First-principles data

Calculations on tetragonal Cu$_3$Al (P4/mmm) with DFT (r2SCAN) yield an occupation n_3d per Cu atom of 9.8, a centre of gravity of the occupied Cu 3d states with respect to the Fermi energy of -3.45 eV, an occupation n_3p per Al atom of 2.7 and a centre of gravity of the occupied Al 3p states with respect to the Fermi energy of -4.41 eV.
With r²SCAN+rVV10, we obtain for rhombohedral As$_8$Te$_9$ (R-3m) an occupation n_4s per As atom of 1.9, a centre of gravity of the occupied As 4s states with respect to the Fermi energy of -11.13 eV, an occupation n_4p per As atom of 3.1, a centre of gravity of the occupied As 4p states with respect to the Fermi energy of -4.38 eV, an occupation n_5s per Te atom of 1.9 and a centre of gravity of the occupied Te 5s states with respect to the Fermi energy of -11.57 eV.
With DFT (r2SCAN), we obtain for monoclinic Mg$_4$PtBi (C2/c) an occupation n_5d per Pt atom of 9.4, a centre of gravity of the occupied Pt 5d states with respect to the Fermi energy of -3.73 eV, an occupation n_6s per Bi atom of 1.9, a centre of gravity of the occupied Bi 6s states with respect to the Fermi energy of -11.47 eV, an occupation n_6p per Bi atom of 4.7 and a centre of gravity of the occupied Bi 6p states with respect to the Fermi energy of -3.04 eV.
Calculations on monoclinic CaAgGa (C2/m) with DFT (r2SCAN) yield an occupation n_4d per Ag atom of 9.8, a centre of gravity of the occupied Ag 4d states with respect to the Fermi energy of -5.11 eV, an occupation n_4s per Ga atom of 1.4, a centre of gravity of the occupied Ga 4s states with respect to the Fermi energy of -6.28 eV, an occupation n_4p per Ga atom of 2.9 and a centre of gravity of the occupied Ga 4p states with respect to the Fermi energy of -2.19 eV.
With r²SCAN+rVV10, we obtain for Cs2PaU2S6 (C2/m) an occupation n_5f per U atom of 3.1, a DOS-weighted average of E − E$_{VBM}$ over occupied U 5f states of -0.57 eV, an occupation n_3p per S atom of 4.6 and a DOS-weighted average of E − E$_{VBM}$ over occupied S 3p states of -3.66 eV.
Calculations on tetragonal Cr$_2$Ni$_9$Ga (P4/mmm) with DFT (r2SCAN) yield an occupation n_3d per Cr atom of 5.1, a centre of gravity of the occupied Cr 3d states with respect to the Fermi energy of -2.47 eV, an occupation n_3d per Ni atom of 8.8, a centre of gravity of the occupied Ni 3d states with respect to the Fermi energy of -2.10 eV, an occupation n_4s per Ga atom of 1.3 and a centre of gravity of the occupied Ga 4s states with respect to the Fermi energy of -7.59 eV.
With DFT (r2SCAN), we obtain for orthorhombic Ca$_3$Pt$_3$Zn (Cmcm) an occupation n_5d per Pt atom of 9.4, a centre of gravity of the occupied Pt 5d states with respect to the Fermi energy of -3.14 eV, an occupation n_3d per Zn atom of 10 and a centre of gravity of the occupied Zn 3d states with respect to the Fermi energy of -7.35 eV.
With DFT (r2SCAN), we obtain for monoclinic Sr$_3$Ga$_4$Ge$_4$ (C2/m) an occupation n_4s per Ga atom of 1.3, a centre of gravity of the occupied Ga 4s states with respect to the Fermi energy of -6.39 eV, an occupation n_4p per Ga atom of 2.2, a centre of gravity of the occupied Ga 4p states with respect to the Fermi energy of -3.49 eV, an occupation n_4s per Ge atom of 1.4 and a centre of gravity of the occupied Ge 4s states with respect to the Fermi energy of -8.91 eV.
With r²SCAN+rVV10, we obtain for triclinic C$_8$H$_{11}$ClOPtS (P-1) an occupation n_2p per O atom of 4.8, a DOS-weighted average of E − E$_{VBM}$ over occupied O 2p states of -3.13 eV, an occupation n_3p per S atom of 2.4, a DOS-weighted average of E − E$_{VBM}$ over occupied S 3p states of -6.34 eV, an occupation n_3p per Cl atom of 5.5 and a DOS-weighted average of E − E$_{VBM}$ over occupied Cl 3p states of -2.98 eV.
With DFT (r2SCAN), we obtain for Sc2MgPd2 (Immm) an occupation n_3d per Sc atom of 1.8, a centre of gravity of the occupied Sc 3d states with respect to the Fermi energy of -1.96 eV, an occupation n_4d per Pd atom of 9.4 and a centre of gravity of the occupied Pd 4d states with respect to the Fermi energy of -3.73 eV.
With DFT (r2SCAN), we obtain for tetragonal Ti$_2$CoNiIr$_2$Ga$_2$ (P-4m2) an occupation n_3d per Ti atom of 2.9, a centre of gravity of the occupied Ti 3d states with respect to the Fermi energy of -2.88 eV, an occupation n_3d per Co atom of 7.8, a centre of gravity of the occupied Co 3d states with respect to the Fermi energy of -2.43 eV, an occupation n_3d per Ni atom of 8.9 and a centre of gravity of the occupied Ni 3d states with respect to the Fermi energy of -2.19 eV.
Calculations on orthorhombic Cu$_2$GeSiTe$_4$ (Fmm2) with r²SCAN+rVV10 yield an occupation n_3d per Cu atom of 9.8, a centre of gravity of the occupied Cu 3d states with respect to the Fermi energy of -2.55 eV, an occupation n_4s per Ge atom of 1.8, a centre of gravity of the occupied Ge 4s states with respect to the Fermi energy of -7.91 eV, an occupation n_4p per Ge atom of 2.2 and an occupation n_3p per Si atom of 2.5.
With DFT (r2SCAN), we obtain for orthorhombic Sr$_2$MnS$_3$ (Pnma) an occupation n_3d per Mn atom of 5.4, a DOS-weighted average of E − E$_{VBM}$ over occupied Mn 3d states of -2.35 eV, an occupation n_3p per S atom of 5.3 and a DOS-weighted average of E − E$_{VBM}$ over occupied S 3p states of -2.21 eV.
With DFT (r2SCAN), we obtain for rhombohedral AuGaS$_2$ (R-3m) an occupation n_5d per Au atom of 9.6, a DOS-weighted average of E − E$_{VBM}$ over occupied Au 5d states of -2.92 eV, an occupation n_4s per Ga atom of 1.0, a DOS-weighted average of E − E$_{VBM}$ over occupied Ga 4s states of -7.32 eV, an occupation n_4p per Ga atom of 1.7 and an occupation n_3p per S atom of 4.6.
With r²SCAN+rVV10, we obtain for La3SnO (C2/m) an occupation n_5d per La atom of 1.9, a centre of gravity of the occupied La 5d states with respect to the Fermi energy of -1.84 eV, an occupation n_4f per La atom of 0.1, a centre of gravity of the occupied La 4f states with respect to the Fermi energy of -2.30 eV, an occupation n_5s per Sn atom of 1.4 and a centre of gravity of the occupied Sn 5s states with respect to the Fermi energy of -7.05 eV.
Calculations on NaBiPo2 (R-3m) with r²SCAN+rVV10 yield an occupation n_6s per Bi atom of 2.0, a DOS-weighted average of E − E$_{VBM}$ over occupied Bi 6s states of -10.37 eV, an occupation n_6p per Bi atom of 2.6, a DOS-weighted average of E − E$_{VBM}$ over occupied Bi 6p states of -2.88 eV, an occupation n_6p per Po atom of 4.6 and a DOS-weighted average of E − E$_{VBM}$ over occupied Po 6p states of -1.60 eV.
Calculations on triclinic Ca$_{10}$(AsO$_4$)$_6$(CO$_3$) (P1) with DFT (r2SCAN) yield an occupation n_2p per O atom of 5.1 and a DOS-weighted average of E − E$_{VBM}$ over occupied O 2p states of -2.30 eV.
With DFT (r2SCAN), we obtain for monoclinic Y$_6$BiAs$_2$P$_3$ (C2/m) an occupation n_4d per Y atom of 1.9, an occupation n_6s per Bi atom of 1.6, a centre of gravity of the occupied Bi 6s states with respect to the Fermi energy of -10.64 eV, an occupation n_6p per Bi atom of 3.8, a centre of gravity of the occupied Bi 6p states with respect to the Fermi energy of -1.94 eV and an occupation n_4s per As atom of 1.5.
With DFT (r2SCAN), we obtain for NbCuGe (I4/mmm) an occupation n_4d per Nb atom of 4.4, a centre of gravity of the occupied Nb 4d states with respect to the Fermi energy of -2.76 eV, an occupation n_3d per Cu atom of 9.7, a centre of gravity of the occupied Cu 3d states with respect to the Fermi energy of -3.89 eV, an occupation n_4s per Ge atom of 1.3 and a centre of gravity of the occupied Ge 4s states with respect to the Fermi energy of -10.07 eV.
With DFT (r2SCAN), we obtain for tetragonal Y$_5$RuAg$_4$ (P4/mmm) an occupation n_4d per Y atom of 2.1, a centre of gravity of the occupied Y 4d states with respect to the Fermi energy of -1.92 eV, an occupation n_4d per Ru atom of 7.5, a centre of gravity of the occupied Ru 4d states with respect to the Fermi energy of -1.78 eV, an occupation n_4d per Ag atom of 9.7 and a centre of gravity of the occupied Ag 4d states with respect to the Fermi energy of -5.28 eV.
With DFT (r2SCAN), we obtain for SrNi2P4 (Fddd) an occupation n_3d per Ni atom of 8.9, a centre of gravity of the occupied Ni 3d states with respect to the Fermi energy of -2.46 eV, an occupation n_3p per P atom of 3.7 and a centre of gravity of the occupied P 3p states with respect to the Fermi energy of -4.66 eV.
With DFT (r2SCAN), we obtain for monoclinic Ba$_2$Pd$_6$InAl (C2/m) an occupation n_5p per In atom of 2.2, a centre of gravity of the occupied In 5p states with respect to the Fermi energy of -2.40 eV, an occupation n_3p per Al atom of 2.1 and a centre of gravity of the occupied Al 3p states with respect to the Fermi energy of -2.67 eV.
With DFT (r2SCAN), we obtain for RuIr3Ga4 (Pmmm) an occupation n_4d per Ru atom of 7.5, a centre of gravity of the occupied Ru 4d states with respect to the Fermi energy of -2.42 eV, an occupation n_5d per Ir atom of 8.1, a centre of gravity of the occupied Ir 5d states with respect to the Fermi energy of -3.36 eV, an occupation n_4s per Ga atom of 1.0 and a centre of gravity of the occupied Ga 4s states with respect to the Fermi energy of -8.34 eV.
Calculations on orthorhombic CaICl (Pnma) with r²SCAN+rVV10 yield an occupation n_5p per I atom of 5.7, a DOS-weighted average of E − E$_{VBM}$ over occupied I 5p states of -0.86 eV, an occupation n_3p per Cl atom of 5.8 and a DOS-weighted average of E − E$_{VBM}$ over occupied Cl 3p states of -2.48 eV.
Calculations on monoclinic C$_{10}$H$_{14}$FN$_5$O$_5$ (P2$_1$) with r²SCAN+rVV10 yield an occupation n_2p per N atom of 3.5, a DOS-weighted average of E − E$_{VBM}$ over occupied N 2p states of -4.95 eV, an occupation n_2p per F atom of 5.3 and a DOS-weighted average of E − E$_{VBM}$ over occupied F 2p states of -5.64 eV.
With DFT (r2SCAN), we obtain for Nb2Mn3Ga (C2) an occupation n_4d per Nb atom of 4.4, a centre of gravity of the occupied Nb 4d states with respect to the Fermi energy of -1.78 eV, an occupation n_3d per Mn atom of 5.6, a centre of gravity of the occupied Mn 3d states with respect to the Fermi energy of -2.76 eV, an occupation n_4s per Ga atom of 1.2 and a centre of gravity of the occupied Ga 4s states with respect to the Fermi energy of -7.40 eV.
Calculations on monoclinic Li$_2$Cr$_2$O$_7$·2H$_2$O (Cc) with DFT (r2SCAN) yield an occupation n_3d per Cr atom of 3.9, a DOS-weighted average of E − E$_{VBM}$ over occupied Cr 3d states of -3.38 eV, an occupation n_2p per O atom of 4.8, a DOS-weighted average of E − E$_{VBM}$ over occupied O 2p states of -2.05 eV, an occupation n_1s per H atom of 0.3 and a DOS-weighted average of E − E$_{VBM}$ over occupied H 1s states of -6.09 eV.
With r²SCAN+U, we obtain for TiNb3(PO4)6 (P1) an occupation n_2p per O atom of 4.9 and a DOS-weighted average of E − E$_{VBM}$ over occupied O 2p states of -5.90 eV.
Calculations on orthorhombic La$_2$Pd$_6$GaB (Pmmn) with DFT (r2SCAN) yield an occupation n_5d per La atom of 1.9, a centre of gravity of the occupied La 5d states with respect to the Fermi energy of -2.89 eV, an occupation n_4f per La atom of 0.2, a centre of gravity of the occupied La 4f states with respect to the Fermi energy of -2.52 eV, an occupation n_4d per Pd atom of 9.2 and a centre of gravity of the occupied Pd 4d states with respect to the Fermi energy of -3.43 eV.
Calculations on Ca3Er2UN6 (C2/m) with DFT (r2SCAN) yield an occupation n_5d per Er atom of 1.6, a DOS-weighted average of E − E$_{VBM}$ over occupied Er 5d states of -1.80 eV, an occupation n_6d per U atom of 2.0, a DOS-weighted average of E − E$_{VBM}$ over occupied U 6d states of -2.31 eV, an occupation n_5f per U atom of 2.6 and a DOS-weighted average of E − E$_{VBM}$ over occupied U 5f states of -0.97 eV.
Calculations on orthorhombic CaYRh$_2$Ga (Imm2) with DFT (r2SCAN) yield an occupation n_4d per Y atom of 1.9, a centre of gravity of the occupied Y 4d states with respect to the Fermi energy of -2.24 eV, an occupation n_4d per Rh atom of 8.6, a centre of gravity of the occupied Rh 4d states with respect to the Fermi energy of -2.26 eV, an occupation n_4s per Ga atom of 1.3 and a centre of gravity of the occupied Ga 4s states with respect to the Fermi energy of -6.83 eV.
With DFT (r2SCAN), we obtain for orthorhombic ZrPd$_2$Au (Pmmn) an occupation n_4d per Zr atom of 2.9, a centre of gravity of the occupied Zr 4d states with respect to the Fermi energy of -2.91 eV, an occupation n_4d per Pd atom of 9.3, a centre of gravity of the occupied Pd 4d states with respect to the Fermi energy of -3.14 eV, an occupation n_5d per Au atom of 9.6 and a centre of gravity of the occupied Au 5d states with respect to the Fermi energy of -5.15 eV.